Ta4FeGa (P4/mcc, No. 124) | r2SCAN meta-GGA | unit cell volume (Z = 2) 196.6 Å³
YPd7As2 (I4/mmm, No. 139) | r2SCAN meta-GGA | cell volume V 338.8 Å³ | number of atoms in the cell 20 | volume per atom 16.94 Å³
YCdGaGe (P-3m1, No. 164) | r2SCAN meta-GGA | unit cell volume 178.3 Å³ | number of atoms in the cell 8 | volume per atom 22.29 Å³
ErAgW2O8 (C2/m, No. 12) | HSE06 hybrid DFT | unit cell volume (48 atoms) 605.3 Å³
NASICON NZP | r2SCAN+rVV10 | cell volume (hexagonal axes) 1525 Å³ | number of formula units Z 6
Ca6Pd2N (P21/c) | r2SCAN meta-GGA | volume of the unit cell (18 atoms) 476.1 Å³
LiH2PO4·H2O (P1) | r2SCAN+D4 | unit cell volume 194.5 Å³ | number of formula units Z 2
Li2MnV3O8 (R3m, No. 160) | PET-OMat-S (machine-learned potential) | cell volume (hexagonal axes) 454.8 Å³ | number of atoms in the cell 42 | volume per atom 10.83 Å³
K3La3S3Te2Se (Cm, No. 8) | BEEF-vdW | cell volume V 809.0 Å³ | number of atoms in the cell 24
Ge7Si5 (Cm) | r2SCAN meta-GGA | volume of the unit cell (24 atoms) 517.6 Å³
NaZrPd6 (P4/mmm, No. 123) | r2SCAN meta-GGA | conventional cell volume (8 atoms) 127.4 Å³ | volume per atom 15.93 Å³
Ba7CaCd2 (P1) | r2SCAN meta-GGA | unit cell volume 514.2 Å³ | number of formula units Z 1
beta-silicon nitride | r2SCAN+rVV10 | unit cell volume 145.1 Å³ | number of formula units Z 2
mercury(I) perrhenate (HgReO4) (P-1, No. 2) | r2SCAN meta-GGA | unit cell volume 210.8 Å³ | number of formula units Z 2
SrCaRu2Si2 (P4mm, No. 99) | HSE06 hybrid DFT | cell volume (6 atoms) 130.4 Å³
ZnBi2ZrO6 (R3, No. 146) | TM | cell volume V (hexagonal axes) 407.7 Å³ | number of formula units Z 3
KCdCl2F (P2_1/m, No. 11) | r2SCAN+rVV10 | cell volume (Z = 2) 229.8 Å³
Rb7Mn2F11 (I4/mmm, No. 139) | r2SCAN+U | cell volume 775.6 Å³ | number of atoms in the cell 40 | volume per atom 19.39 Å³
ScTaS4 (P2/m, No. 10) | HSE06+D3 | conventional cell volume (Z = 1) 129.4 Å³ | volume per atom 21.57 Å³
KAg2(CO3)2 (P-1, No. 2) | r2SCAN meta-GGA | conventional cell volume 162.4 Å³ | number of formula units Z 1
xenotime-type lutetium arsenate | MACE-MPA-0+D3(BJ) (machine-learned potential) | volume of the conventional unit cell 305.1 Å³ | number of formula units Z 4
CsLi17Nb18O36 (P-3, No. 147) | r2SCAN meta-GGA | unit cell volume (72 atoms) 738.7 Å³
Cs2LiMoF6 (Fm-3m) | DFT-LDA | unit cell volume (40 atoms) 591.7 Å³ | volume per atom 14.79 Å³
NaLiTaNbO6 (R3, No. 146) | DFT (PBEsol) | cell volume (hexagonal axes) 340.4 Å³ | number of formula units Z 3